Calculated properties

Calculations on triclinic C24H26N4O14 (P-1, triclinic) with r²SCAN+rVV10 yield an average electron effective mass of 11.00 m_e.

Calculations on monoclinic TlH2N (P21/m, monoclinic) (+1.5% equibiaxial strain in (001), other strain components zero) with rev-vdW-DF2 (remark: doubtful: a control may not isolate what it is meant to, or may not be quite as described) yield an average electron effective mass of 0.36 m_e.

With r²SCAN+rVV10, we obtain for C9H10O4 (P1) an average electron effective mass of 3.50 m_e.

With r²SCAN+rVV10, we obtain for triclinic C16H13Br4N (P-1, triclinic) an average electron effective mass of 7.00 m_e.

Calculations on wolframite-type magnesium molybdate with GGA-PBEsol yield an average electron effective mass of 1.80 m_e.

With r²SCAN+rVV10, we obtain for trigonal TlSrScCl6 (P-31c, trigonal) an average electron effective mass of 3.50 m_e.

With rVV10, we obtain for monoclinic C10H24P2O4 (C2/m, monoclinic) (uniaxially strained by -1% along [001]) an average electron effective mass of 2.07 m_e.

Calculations on YCl3 (C2/m) with r²SCAN+rVV10 yield an average electron effective mass of 1.50 m_e.

With HSE, we obtain for AuSbO2 (R-3m) an average electron effective mass of 0.46 m_e.

With r²SCAN+D3(BJ), we obtain for orthorhombic Lu2SeO5 (Aem2, orthorhombic) an average electron effective mass of 1.63 m_e.

Calculations on monoclinic iron borate (FeBO3) (P21/c, monoclinic) with r²SCAN+U yield an average electron effective mass of 37.00 m_e.

With r²SCAN, we obtain for β-tantalum oxynitride (P21/c, monoclinic) an average electron effective mass of 0.98 m_e.

With GGA-PBEsol, we obtain for tetragonal Mg2CdZnTe4 (I-4, tetragonal) an average electron effective mass of 0.13 m_e.

Calculations on orthorhombic Cu2InGaO4 (Pnnm, orthorhombic) with GGA-PBEsol yield an average electron effective mass of 0.48 m_e.

With r²SCAN+rVV10, we obtain for RbYMnSe3 (Cmcm) an average electron effective mass of 2.80 m_e.

Calculations on rhombohedral Ba14Sn3As12 (R3, rhombohedral) with r²SCAN+rVV10 yield an average electron effective mass of 4.80 m_e.